Calculated properties

double perovskite IrNiO6Sr2 [P21/c] | r²SCAN+U | shear modulus: 62.0 GPa | Young's modulus: 164 GPa | Poisson ratio: 0.32 | density: 7.12 g/cm³ | hydrostatic bulk modulus: 150 GPa | universal anisotropy index: 0.15
Fe4LaO12Sr3 [Im-3m] | r²SCAN+U | shear modulus: 99.1 GPa | Young's modulus: 250 GPa | Poisson ratio: 0.26 | density: 5.85 g/cm³ | hydrostatic bulk modulus: 173 GPa | universal anisotropy index: 0.07
ZrZn2 [P63/mmc] | r2SCAN | shear modulus: 78.6 GPa | Young's modulus: 192 GPa | Poisson ratio: 0.22 | density: 7.20 g/cm³ | hydrostatic bulk modulus: 114 GPa | universal anisotropy index: 0.12 [measured: ZrZn2 (cubic, Fd-3m): density = 7.16 g/cm³]
AgSbTe [C2/m] | r²SCAN+rVV10 | shear modulus: 14.9 GPa | Young's modulus: 40.8 GPa | Poisson ratio: 0.37 | density: 7.43 g/cm³ | hydrostatic bulk modulus: 51.5 GPa | universal anisotropy index: 6.0
Cu6H2NiOs6Ru3Zn2 [P3m1] | r2SCAN | shear modulus: 112 GPa | Young's modulus: 291 GPa
Sr4YN3 [R-3m] | r2SCAN | shear modulus: 14 GPa | Young's modulus: 38 GPa
CaCu4Si2 [Cmmm] | r2SCAN | shear modulus: 55.9 GPa | Young's modulus: 143 GPa | Poisson ratio: 0.28 | density: 5.63 g/cm³ | hydrostatic bulk modulus: 109 GPa | universal anisotropy index: 0.87
hexagonal perovskite rubidium magnesium hydride | r2SCAN | shear modulus: 27.7 GPa | Young's modulus: 64.4 GPa | Poisson ratio: 0.16 | density: 2.63 g/cm³ | hydrostatic bulk modulus: 32.0 GPa | universal anisotropy index: 0.12
GaMgPd2 [Fm-3m] | r2SCAN | shear modulus: 35.3 GPa | Young's modulus: 97.5 GPa | Poisson ratio: 0.38 | density: 8.56 g/cm³ | hydrostatic bulk modulus: 135 GPa | universal anisotropy index: 4.5
BeNd2Sb4 [P-4m2] | r²SCAN+rVV10 | shear modulus: 39 GPa | Young's modulus: 99 GPa
Al20LuV2 [Fd-3m] | r2SCAN | shear modulus: 64.8 GPa | Young's modulus: 160 GPa | Poisson ratio: 0.24 | density: 3.66 g/cm³ | hydrostatic bulk modulus: 102 GPa | universal anisotropy index: 0.05
CrTeSe [P21/m] | r²SCAN+rVV10 | shear modulus: 16.3 GPa | Young's modulus: 43.2 GPa | Poisson ratio: 0.33 | density: 6.17 g/cm³ | hydrostatic bulk modulus: 38.9 GPa | universal anisotropy index: 1.8
Pd5Pt4Si4 [I4/m] | r2SCAN | shear modulus: 51.4 GPa | Young's modulus: 142 GPa | Poisson ratio: 0.38 | density: 12.6 g/cm³ | hydrostatic bulk modulus: 192 GPa | universal anisotropy index: 0.69
hafnium pentatelluride [Cmcm] | r²SCAN+D4 | shear modulus: 12 GPa | Young's modulus: 30 GPa
In4Mg2Sr3 [C2/m] | r2SCAN | shear modulus: 21.1 GPa | Young's modulus: 51.9 GPa | Poisson ratio: 0.23 | density: 4.58 g/cm³ | hydrostatic bulk modulus: 29.0 GPa | universal anisotropy index: 1.6
OSc2YZr [P4/mmm] | r2SCAN | shear modulus: 44.7 GPa | Young's modulus: 113 GPa | Poisson ratio: 0.26 | density: 4.74 g/cm³ | hydrostatic bulk modulus: 77.7 GPa | universal anisotropy index: 1.2
Y2AgBiO6 [R3] | r2SCAN | shear modulus: 39.4 GPa | Young's modulus: 104 GPa | Poisson ratio: 0.33 | density: 6.63 g/cm³ | hydrostatic bulk modulus: 92.8 GPa | universal anisotropy index: 0.34
anti-Ruddlesden-Popper Sr4Sb2O [I4/mmm] | r²SCAN+rVV10 | shear modulus: 30.7 GPa | Young's modulus: 75.2 GPa | Poisson ratio: 0.22 | density: 4.79 g/cm³ | hydrostatic bulk modulus: 45.0 GPa | universal anisotropy index: 0.16
BH4P [Pmma] | r²SCAN+rVV10 | shear modulus: 10 GPa | Young's modulus: 26 GPa
Rb3Mo2Br9 [P63/mmc] | r²SCAN+U+rVV10 | shear modulus: 4.5 GPa | Young's modulus: 12.4 GPa | Poisson ratio: 0.37 | density: 4.34 g/cm³ | hydrostatic bulk modulus: 16.3 GPa | universal anisotropy index: 12
MoV3W [C2/m] | r2SCAN | shear modulus: 45 GPa | Young's modulus: 128 GPa
Li2MnNi5O8 [P42/mmc] | r²SCAN+U | shear modulus: 96 GPa | Young's modulus: 244 GPa
IrAsP [P21] | r2SCAN | shear modulus: 126 GPa | Young's modulus: 309 GPa | Poisson ratio: 0.22 | density: 10 g/cm³ | hydrostatic bulk modulus: 186 GPa | universal anisotropy index: 0.40
CGeV3 [Cmcm] | r2SCAN | shear modulus: 105 GPa | Young's modulus: 270 GPa | Poisson ratio: 0.29 | density: 6.63 g/cm³ | hydrostatic bulk modulus: 208 GPa | universal anisotropy index: 0.81